Nb5O12F (Pmma); r2SCAN shifted to the HSE06 gap; refractive index na at 589 nm: 2.32; index of refraction along b at a wavelength of 589 nm: 2.74; c-axis refractive index at 589 nm: 2.24